According to r²SCAN, harmonic, Ir2ZnAl [Fm-3m] (element: Zn) has a one-dimensional root-mean-square displacement of zinc at 298 K from r2SCAN of 0.064 Å.